Simulation summary

* orthorhombic Fe2CoPt3Ni2 (Pmm2): MACE-MPA-0 (machine-learned potential) volume of the conventional unit cell (8 atoms) 105.8 Å³
* orthorhombic Mn3AsSe2 (Immm): r2SCAN meta-GGA volume of the conventional unit cell (12 atoms) 230.9 Å³
* tetragonal Ti5Co (P4/mmm): r2SCAN+rVV10 volume of the conventional unit cell 94.51 Å³, number of atoms in the cell 6
* Rh3AgCu4 (Cm): r2SCAN meta-GGA volume of the conventional unit cell 211.6 Å³, number of formula units Z 2
* tetragonal CdZnTe2 (I-42d): r2SCAN+rVV10 volume of the conventional unit cell 498.7 Å³, number of atoms in the cell 16
* orthorhombic HfTaSi (Pnma): DFT (PBEsol) volume of the conventional unit cell 206.5 Å³, number of formula units Z 4
* orthorhombic hafnium titanate (Pmc21): PET-OMAD-S (machine-learned potential) volume of the conventional unit cell 219.3 Å³, number of atoms in the cell 12
* cubic HfMoRe2 (Fm-3m): r2SCAN meta-GGA volume of the conventional unit cell (Z = 4) 258.2 Å³
* trigonal SrV2PdS8 (P-3): r2SCAN+D3(BJ) volume of the conventional unit cell (Z = 1) 254.6 Å³
* trigonal SrCdCu2As2 (P-3m1): DFT (PBEsol) volume of the conventional unit cell 114.2 Å³, number of atoms in the cell 6
* AuGaTe2 (P-3m1): DFT (PBEsol) volume of the conventional unit cell (4 atoms) 96.85 Å³
* triclinic InGa3Te4I4 (P1): optPBE-vdW volume of the conventional unit cell 465.0 Å³, number of atoms in the cell 12
* rhombohedral CaMn2SnO6 (R3): r2SCAN+U volume of the conventional unit cell (hexagonal axes, Z = 3) 348.9 Å³, volume per atom 11.63 Å³
* NbMo (Imma): PET-MAD-S 1.6 (machine-learned potential) volume of the conventional unit cell 134.3 Å³, number of atoms in the cell 8
* CuCrTe2 (P-3m1): PET-OMat-S (machine-learned potential) volume of the conventional unit cell (Z = 1) 86.30 Å³
* trigonal ScGe2SbTe5 (P3m1): rVV10 volume of the conventional unit cell (9 atoms) 274.7 Å³
* BiO(HCO3) (P21/c): r2SCAN+rVV10 volume of the conventional unit cell (Z = 4) 302.4 Å³
* SrPdTl2 (Cmcm): DFT (PBE) volume of the conventional unit cell 428.8 Å³, number of atoms in the cell 16
* Cs2CdO2 (I4/mmm): r2SCAN+rVV10 volume of the conventional unit cell (10 atoms) 274.0 Å³, volume per atom 27.40 Å³
* tetragonal Sc2AsN (P4/mmm): DFT (PBEsol) volume of the conventional unit cell 62.86 Å³, number of atoms in the cell 4
* NaGeSbO5 (C2/c): HSE06 hybrid DFT volume of the conventional unit cell (Z = 4) 397.1 Å³, volume per atom 12.41 Å³
* monoclinic BaIrO4 (Pm): r2SCAN meta-GGA volume of the conventional unit cell (Z = 3) 263.5 Å³
* orthorhombic Ag2Ga3Sn3 (C222): SevenNet-l3i5 (machine-learned potential) volume of the conventional unit cell (Z = 2) 356.6 Å³, volume per atom 22.29 Å³
* chalcopyrite CuAlS2 (I-42d): PBEsol+D3(BJ) volume of the conventional unit cell (Z = 4) 283.2 Å³